First-principles data

## LaY2Pd2 in P4/mbm
r2SCAN results
formation energy: -0.7 eV/atom

## VSe2 in Fmm2
r2SCAN+rVV10 results
layer net moment: 1 μB per formula unit
layer thickness between outermost nuclei: 3.16 Å
layer spacing in the crystal: 6.48 Å
shortest contact between layers: 3.71 Å

## LaAgAsO in P4/nmm
r2SCAN results
field gradient Vzz (La): 10.5 ×10²¹ V/m²
field gradient's asymmetry (La): 0.00
quadrupole coupling size (La): 52.4 MHz
highest NQR line (La): 11.2 MHz
field gradient Vzz (Ag): 1.26 ×10²¹ V/m²
field gradient's asymmetry (Ag): 0.00

## CaSe(100) [Fm$\bar{3}$m]/InN(11$\bar{2}$0) [P6$_3$mc]
r2SCAN+rVV10 results
work of separation: 1.82 J/m²
shortest distance across: 2.34 Å
interface dipole: -1.04 eV

## ordered Sr$_{0.5}$Ca$_{0.5}$O$_2$ in C2
strained cells' levels (r2SCAN, without spin-orbit coupling) results
electrons' deformation potential: 1.1 eV

## C$_3$H$_5$KO$_4$ in P2$_1$/c
r2SCAN+rVV10 results
shear modulus: 10.4 GPa
Young's modulus: 27.2 GPa
Poisson ratio: 0.31
density: 1.91 g/cm³
hydrostatic bulk modulus: 22.7 GPa
universal anisotropy index: 0.63

## Ca$_2$VO$_4$Cl in Pbcm, $\mathrm{Cl_{O}}$ center, site 8e at 0.46 0.23 0.62
HSE06 results
transition level above valence band (+1/0): 2.78 eV
transition level below conduction band (+1/0): 2.15 eV

## V$_2$Cr$_2$GaSnC$_2$ in P$\bar{3}$m1, 2 + 2 superlattice
PET-OMat-S (machine-learned potential) results
shear modulus (Hill average): 80.85 GPa
Young's modulus (Hill average): 203.9 GPa
elastic constant C11: 256.6 GPa
elastic constant C12: 82.56 GPa
elastic constant C13: 88.39 GPa
elastic constant C33: 247.0 GPa

## Ni$_3$PtZn$_4$ in Pmmm
r2SCAN results
bulk modulus: 175 GPa

## NaSnClF$_2$ in P2$_1$/m
r2SCAN results
volume: 19 Å³/atom

## SrHgRe$_2$O$_8$ in C2/m
r2SCAN+rVV10 results
energy above hull: 93 meV/atom
cohesive energy: 5.38 eV/atom
density: 4.96 g/cm³
formation energy with spin-orbit coupling: -1.903 eV/atom

## RaAuF$_6$ in P$\bar{1}$
r2SCAN results
distance to the next valence band of its spin: 1.23 eV

## BaSi2O5 in C2/c, interstitial H, in the growth that favours it most
r2SCAN with HSE06 band edges results
formation energy with Fermi level in mid gap: 0.98 eV

## Rb$_2$AmBr$_6$ in C2/m
r2SCAN+rVV10 results
mean Bader basin volume (Rb): 29.7 Å³
mean Bader basin volume (Am): 18.8 Å³
mean Bader basin volume (Br): 38.6 Å³

## NaBaLaBr$_6$ in P3
PBEsol results
bulk modulus: 31 GPa

## Zr$_7$S$_{12}$ in P$\bar{1}$
r2SCAN results
elastic constant (C45): -0.7 GPa
elastic constant (C46): -0.1 GPa
elastic constant (C56): -0.5 GPa